DFT results

We ran r²SCAN on β-Zr<sub>2</sub>N<sub>2</sub>S and found that its one-dimensional root-mean-square displacement of nitrogen at 0 K is 5.1 pm, its one-dimensional root-mean-square displacement of nitrogen at 300 K is 6.7 pm, its one-dimensional root-mean-square displacement of sulfur at 0 K is 4.7 pm, its one-dimensional root-mean-square displacement of sulfur at 300 K is 7.0 pm, its one-dimensional root-mean-square displacement of zirconium at 0 K is 3.2 pm and its one-dimensional root-mean-square displacement of zirconium at 300 K is 5.8 pm.
We ran r²SCAN on GeSi3 (P-4m2) and found that its one-dimensional root-mean-square displacement of silicon at 0 K is 4.8 pm, its one-dimensional root-mean-square displacement of silicon at 300 K is 7.8 pm, its one-dimensional root-mean-square displacement of germanium at 0 K is 4.0 pm and its one-dimensional root-mean-square displacement of germanium at 300 K is 7.7 pm.